r²SCAN+SOC run on NbS (niobium(II) sulfide) (space group I41md) finished: volume of the unit cell = 125.0 Å³, number of formula units Z = 4
HSE06 run on Sn4Ag (space group Ccce) finished: volume of the unit cell = 512.0 Å³, number of atoms in the cell = 20
RPBE run on zinc-blende ZnSe (space group F-43m) finished: volume of the unit cell = 203.8 Å³, number of formula units Z = 4, volume per atom = 25.47 Å³
r²SCAN+SOC run on AlCuHf2 (space group Pmmm) finished: volume of the unit cell = 70.17 Å³, number of formula units Z = 1
r²SCAN+D3(BJ) run on IrCs4S4 (space group C2/m) (remark: not the ground state) finished: volume of the unit cell = 625.5 Å³, number of formula units Z = 2, volume per atom = 34.75 Å³
r²SCAN run on SnAl2ZnN4 (space group I-4) finished: volume of the unit cell (16 atoms) = 189.0 Å³
r²SCAN run on Co4ZrSc5 (space group Cm) finished: volume of the unit cell = 359.6 Å³, number of formula units Z = 2
MACE-MPA-0 (machine-learned potential) run on BaSrHf2O6 (space group Cmmm) finished: volume of the unit cell = 289.9 Å³, number of atoms in the cell = 20, volume per atom = 14.49 Å³
PET-OMAD-S (machine-learned potential) run on ordered Mo0.5W0.5O2 (space group Cmmm) finished: volume of the unit cell (12 atoms) = 130.9 Å³, volume per atom = 10.91 Å³
AM05 run on olivine ZnTm2S4 finished: volume of the unit cell (28 atoms) = 634.2 Å³
MACE-MPA-0 (machine-learned potential) run on HgPtTi (space group P4/nmm) finished: volume of the unit cell = 109.3 Å³, number of atoms in the cell = 6
PBEsol run on Sn2SrPbO6 (space group P4/mmm) finished: volume of the unit cell (10 atoms) = 134.8 Å³
PET-OMat-S (machine-learned potential) run on ZrAl2 (space group P6/mmm) finished: volume of the unit cell (Z = 1) = 54.58 Å³
LDA run on SrBaK2Sb2 (space group P-4m2) finished: volume of the unit cell (6 atoms) = 248.6 Å³
SevenNet-l3i5+D3(BJ) (machine-learned potential) run on YTaO4 (yttrium orthotantalate) (space group P-4m2) finished: volume of the unit cell = 68.06 Å³, number of atoms in the cell = 6
PBEsol run on Ta2ZrC (space group Cmmm) finished: volume of the unit cell = 127.1 Å³, number of atoms in the cell = 8